Computed values

When Ni7 Th2 (R-3m, no. 166) is calculated with DFT-r2SCAN, the energy above hull is 0.0 meV/atom, the cohesive energy is 5.32 eV/atom, the states at Fermi level is 0.75 per eV per atom, the unenhanced Sommerfeld coefficient is 15.93 mJ/(mol K²), the density is 11.17 g/cm³ and the formation energy with spin-orbit coupling is -0.388 eV/atom.
We ran PBEsol+DMFT on Pd3 Rh1 (Pmmm, no. 47) and found that its electronic heat capacity coefficient γ is 25.236 mJ/(mol K²).
We ran PBEsol+DMFT on Hf6 Ru1 Se1 Te1 (P-6, no. 174) and found that its electronic heat capacity coefficient γ is 12.204 mJ/(mol K²).
We ran PET-OMAD-S (machine-learned potential) on A15 V3Au (Pm-3n, no. 223) and found that its mean linear thermal expansion coefficient at 300 K is 8.527 10⁻⁶/K, its mean Grüneisen parameter at 300 K is 1.789, its heat capacity at constant pressure at 300 K is 94.60 J/(mol K) and its entropy at 298.15 K is 123.72 J/(mol K).
We ran r2SCAN+rVV10 on Se1 Te1 W1 (C2/m, no. 12) and found that its isochoric heat capacity (50 K) is 23.1 J/(mol K), its isochoric heat capacity (100 K) is 49.5 J/(mol K), its isochoric heat capacity (200 K) is 66.6 J/(mol K), its isochoric heat capacity (298 K) is 70.8 J/(mol K), its isochoric heat capacity (600 K) is 73.8 J/(mol K) and its isochoric heat capacity (1000 K) is 74.4 J/(mol K).
We ran PBEsol+DMFT on Ga2 La1 Pd2 Pt1 (Cmmm, no. 65) and found that its electronic heat capacity coefficient γ is 7.308 mJ/(mol K²).
When Cr3 Se8 (R-3, no. 148) is calculated with DFT-r2SCAN, the energy above hull is 31 meV/atom, the cohesive energy is 3.33 eV/atom, the states at Fermi level is 0.03 per eV per atom, the unenhanced Sommerfeld coefficient is 0.7 mJ/(mol K²) and the density is 5.68 g/cm³.
We ran DFT-r2SCAN on Cu1 S4 Sb1 Sn1 (Imma, no. 74) and found that its vibrational entropy (50 K) is 30.1 J/(mol K), its vibrational entropy (100 K) is 85.4 J/(mol K), its vibrational entropy (200 K) is 176.4 J/(mol K), its vibrational entropy (298 K) is 239.4 J/(mol K), its vibrational entropy (600 K) is 357.0 J/(mol K) and its vibrational entropy (1000 K) is 445.2 J/(mol K).
When Sc1 Te4 Ti2 (C2/m, no. 12) is calculated with r2SCAN+rVV10, the energy above hull is 7 meV/atom, the cohesive energy is 4.50 eV/atom, the states at Fermi level is 0.40 per eV per atom, the unenhanced Sommerfeld coefficient is 6.65 mJ/(mol K²), the density is 5.90 g/cm³ and the formation energy with spin-orbit coupling is -1.056 eV/atom.
We ran DFT-PBEsol on Ca1 Sc1 Se2 (P4/mmm, no. 123) and found that its lowest optical phonon at the zone centre (negative if imaginary) is 87.33 cm⁻¹, its mean linear thermal expansion coefficient at 300 K is 15.51 10⁻⁶/K, its thermal expansion coefficient across the c axis at 300 K is 15.63 10⁻⁶/K, its thermal expansion coefficient along the c axis at 300 K is 15.28 10⁻⁶/K, its mean Grüneisen parameter at 300 K is 1.781 and its heat capacity at constant pressure at 300 K is 98.00 J/(mol K).
When Ga1 La2 Pd2 (Immm, no. 71) is calculated with DFT-r2SCAN, the energy above hull is 25 meV/atom, the cohesive energy is 4.63 eV/atom, the states at Fermi level is 0.67 per eV per atom, the unenhanced Sommerfeld coefficient is 7.85 mJ/(mol K²) and the density is 8.11 g/cm³.
We ran PBEsol+DMFT on Co1 Ni2 Ru1 (Imm2, no. 44) (ε_[001] = -1.5%, uniaxial) and found that its electronic heat capacity coefficient γ is 26.368 mJ/(mol K²).
We ran r2SCAN+rVV10 on non-crystalline Si0.75C0.17O0.08 (mass density 2.451 g cm⁻³) (remark: a learned potential made the glass) and found that its vibrational entropy at 300 K is 2.00 k_B per atom and its zero-point energy is 75.6 meV/atom.
When MnNi5 (Cm) is calculated with DFT-r2SCAN, the energy above hull is 86 meV/atom, the cohesive energy is 4.47 eV/atom, the states at Fermi level is 0.94 per eV per atom, the unenhanced Sommerfeld coefficient is 13.38 mJ/(mol K²) and the density is 8.73 g/cm³.
When Au1 Ni1 S2 (P2/c, no. 13) is calculated with PBEsol+DMFT, the electronic heat capacity coefficient γ is 7.832 mJ/(mol K²).
We ran DFT-r2SCAN on Ca1 Ga8 Pd4 (I4/mmm, no. 139) and found that its energy above hull is 51 meV/atom, its cohesive energy is 3.69 eV/atom, its states at Fermi level is 0.31 per eV per atom, its unenhanced Sommerfeld coefficient is 9.5 mJ/(mol K²) and its density is 8.01 g/cm³.
We ran DFT-r2SCAN on Co3 Fe4 (C2/m, no. 12) and found that its energy above hull is 36 meV/atom, its cohesive energy is 4.86 eV/atom, its states at Fermi level is 0.39 per eV per atom, its unenhanced Sommerfeld coefficient is 6.51 mJ/(mol K²) and its density is 8.30 g/cm³.
We ran DFT-r2SCAN on Ag2SnGeS4 (Pmn21) and found that its isochoric heat capacity (50 K) is 76.0 J/(mol K), its isochoric heat capacity (100 K) is 127.2 J/(mol K), its isochoric heat capacity (200 K) is 171.2 J/(mol K), its isochoric heat capacity (298 K) is 184.8 J/(mol K), its isochoric heat capacity (600 K) is 196.0 J/(mol K) and its isochoric heat capacity (1000 K) is 198.4 J/(mol K).
When Bi3 O1 Se3 (P63/m, no. 176) is calculated with r2SCAN+rVV10, the energy above hull is 122 meV/atom, the cohesive energy is 3.19 eV/atom, the states at Fermi level is 0.21 per eV per atom, the unenhanced Sommerfeld coefficient is 3.50 mJ/(mol K²), the density is 7.46 g/cm³ and the formation energy with spin-orbit coupling is -0.451 eV/atom.
When Pd3 Pt3 Sc2 (Pmmm, no. 47) is calculated with DFT-r2SCAN, the energy above hull is 2 meV/atom, the cohesive energy is 5.67 eV/atom, the states at Fermi level is 0.72 per eV per atom, the unenhanced Sommerfeld coefficient is 13.52 mJ/(mol K²), the density is 13.13 g/cm³ and the formation energy with spin-orbit coupling is -0.978 eV/atom.
When alpha-PbBiVO5 is calculated with DFT-r2SCAN, the isochoric heat capacity (50 K) is 51.2 J/(mol K), the isochoric heat capacity (100 K) is 91.2 J/(mol K), the isochoric heat capacity (200 K) is 136.0 J/(mol K), the isochoric heat capacity (298 K) is 159.2 J/(mol K), the isochoric heat capacity (600 K) is 185.6 J/(mol K) and the isochoric heat capacity (1000 K) is 194.4 J/(mol K).
When Co1 Ge1 La1 N1 (P4/nmm, no. 129) is calculated with DFT-r2SCAN, the energy above hull is 0.0 meV/atom, the cohesive energy is 5.19 eV/atom, the states at Fermi level is 0.42 per eV per atom, the unenhanced Sommerfeld coefficient is 3.96 mJ/(mol K²) and the density is 7.45 g/cm³.
We ran DFT-PBEsol on Al1 N4 Ti3 (Pm-3m, no. 221) and found that its mean linear thermal expansion coefficient at 300 K is 7.273 10⁻⁶/K, its mean Grüneisen parameter at 300 K is 1.885, its heat capacity at constant pressure at 300 K is 148.08 J/(mol K) and its entropy at 298.15 K is 116.16 J/(mol K).
When Ga8 Mn1 Zr2 (P4/mmm, no. 123) is calculated with DFT-r2SCAN, the energy above hull is 35 meV/atom, the cohesive energy is 3.79 eV/atom, the states at Fermi level is 0.33 per eV per atom, the unenhanced Sommerfeld coefficient is 8.6 mJ/(mol K²) and the density is 7.16 g/cm³.
When Cr2 N1 Zn1 (R3m, no. 160) is calculated with DFT-r2SCAN, the energy above hull is 126 meV/atom, the cohesive energy is 3.66 eV/atom, the states at Fermi level is 0.21 per eV per atom, the unenhanced Sommerfeld coefficient is 2.00 mJ/(mol K²) and the density is 6.62 g/cm³.
When Cr1 Ga1 Pt6 (P4/mmm, no. 123) is calculated with DFT-r2SCAN, the energy above hull is 20 meV/atom, the cohesive energy is 5.44 eV/atom, the states at Fermi level is 1.16 per eV per atom, the unenhanced Sommerfeld coefficient is 21.92 mJ/(mol K²), the density is 18.02 g/cm³ and the formation energy with spin-orbit coupling is -0.366 eV/atom.
We ran DFT-r2SCAN on N4 Ti1 Zr3 (R-3m, no. 166) and found that its vibrational entropy (50 K) is 4.8 J/(mol K), its vibrational entropy (100 K) is 30.4 J/(mol K), its vibrational entropy (200 K) is 93.6 J/(mol K), its vibrational entropy (298 K) is 149.6 J/(mol K), its vibrational entropy (600 K) is 272.0 J/(mol K) and its vibrational entropy (1000 K) is 369.6 J/(mol K).
When Fe1 Pd1 Pt6 (P4/mmm, no. 123) is calculated with DFT-r2SCAN, the energy above hull is 0.0 meV/atom, the cohesive energy is 5.54 eV/atom, the states at Fermi level is 0.92 per eV per atom, the unenhanced Sommerfeld coefficient is 17.36 mJ/(mol K²), the density is 18.56 g/cm³ and the formation energy with spin-orbit coupling is -0.174 eV/atom.
We ran r2SCAN+rVV10 on Cl6 Cs5 Tl1 (C2/m, no. 12) and found that its vibrational entropy (50 K) is 160 J/(mol K), its vibrational entropy (100 K) is 320 J/(mol K), its vibrational entropy (200 K) is 514 J/(mol K), its vibrational entropy (298 K) is 631 J/(mol K), its vibrational entropy (600 K) is 839 J/(mol K) and its vibrational entropy (1000 K) is 991 J/(mol K).
We ran DFT-r2SCAN on Ag7 Se6 Sn1 (R3, no. 146) and found that its energy above hull is 80 meV/atom, its cohesive energy is 2.88 eV/atom, its states at Fermi level is 0.68 per eV per atom, its unenhanced Sommerfeld coefficient is 22.5 mJ/(mol K²), its density is 7.09 g/cm³ and its formation energy with spin-orbit coupling is -0.128 eV/atom.
We ran r2SCAN+rVV10 on K2PuHfTe4 (P2/m) and found that its energy above hull is 25 meV/atom, its cohesive energy is 4.03 eV/atom, its states at Fermi level is 0.47 per eV per atom, its unenhanced Sommerfeld coefficient is 8.88 mJ/(mol K²), its density is 6.24 g/cm³ and its formation energy with spin-orbit coupling is -1.226 eV/atom.
When Y2Pt4GaGe3 (P-4m2) is calculated with DFT-r2SCAN, the energy above hull is 4 meV/atom, the cohesive energy is 5.53 eV/atom, the states at Fermi level is 0.49 per eV per atom, the unenhanced Sommerfeld coefficient is 11.5 mJ/(mol K²), the density is 11.27 g/cm³ and the formation energy with spin-orbit coupling is -0.967 eV/atom.